compound  symmetry  method  remark  result
FePt  Imm2  DFT (PBEsol)  another spin order may be lower  net moment per formula unit 3.17 μB
I6NbV  P-31m  r2SCAN+rVV10  the magnetic order is undecided  magnetic moment 0.00 μB/formula unit
Cs2SO4  C2/m  DFT (PBE)  -  net magnetic moment 0.00 μB/formula unit
Co2Fe4MnPd  P4/mmm  DFT (PBEsol)  another spin order may be lower  magnetic moment 16.94 μB per formula unit
Ag2CdSiTe4  I-42m  HSE06+D3  -  total magnetic moment 0.00 μB per formula unit
Ge4Hf2ScY2  P2_1/c  r2SCAN meta-GGA  -  total spin moment per formula unit 0.00 μB
CrSb2  Pnnm  DFT-LDA  other calculations of this phase find no net moment  total magnetic moment per formula unit 2.00 μB
Nb6Mn4CoPd  I4/mmm  DFT (PBEsol)  another spin order may be lower  total magnetic moment 1.16 μB/formula unit
B2MoTi  Amm2  r2SCAN meta-GGA  -  total magnetic moment 0.00 μB per formula unit
Sc5Ru6Sn  Cmmm  r2SCAN meta-GGA  -  total spin moment per formula unit 0.00 μB
Bi2Ir2PtTe4  P-3m1  r2SCAN+rVV10  -  total magnetic moment per formula unit 0.00 μB
AlVO4  F-43m  PBE0  -  magnetic moment per formula unit 0.00 μB
HfIn5Sc4  P4/mmm  r2SCAN meta-GGA  -  total magnetic moment 0.00 μB per formula unit
NaPRu  P4/nmm  r2SCAN+rVV10  -  net magnetic moment 0.00 μB per formula unit
Br6PbTe  R-3  r2SCAN+rVV10  -  net magnetic moment 0.00 μB per formula unit
Co5Fe7Pt2  P4/mmm  r2SCAN meta-GGA  another spin order may be lower  total magnetic moment per formula unit 30.46 μB
Li2CuCoO4  P2/m  r2SCAN meta-GGA  -  magnetic moment per formula unit 0.00 μB
C6H14CuN4O12  P-1  r2SCAN meta-GGA  -  total magnetic moment 1.00 μB per formula unit
BaNd2CuO5  P4/mbm  r2SCAN meta-GGA  4f moments left out; the magnetic order is undecided  magnetic moment per formula unit 1.00 μB
Sr2LaGaO5  Fmmm  r2SCAN meta-GGA  -  total spin moment 0.00 μB/formula unit
Bi4Ge5Te11  R-3m  r2SCAN+D4  -  total magnetic moment 0.00 μB per formula unit
RhIn6  Pmn21  r2SCAN meta-GGA  -  net moment per formula unit 0.00 μB
Ge5La5Si2  Cmcm  r2SCAN meta-GGA  -  net magnetic moment 0.00 μB per formula unit
Ag3F7Mn  Cm  DFT (PBEsol)  other calculations of this phase find no net moment  magnetic moment 3.00 μB/formula unit
H2O2Zn  P2_12_12_1  r2SCAN+D4  -  total magnetic moment 0.00 μB per formula unit
AgCoNi2  R-3m  r2SCAN meta-GGA  another spin order may be lower  total spin moment per formula unit 3.35 μB
Ni2MnO3  P-3m1  r2SCAN meta-GGA  -  total magnetic moment 0.00 μB/formula unit
HgO3Ti  R-3  r2SCAN+U  -  total magnetic moment 0.00 μB per formula unit
B2GdOs  Pnma  r2SCAN meta-GGA  -  net magnetic moment 6.89 μB/formula unit
FeTi4  I4/m  r2SCAN meta-GGA  -  total magnetic moment per formula unit 0.71 μB
NaYMgWO6  P21  r2SCAN meta-GGA  -  total spin moment per formula unit 0.00 μB
pyrite-type PdSb2  -  r2SCAN+rVV10  -  net magnetic moment 0.00 μB per formula unit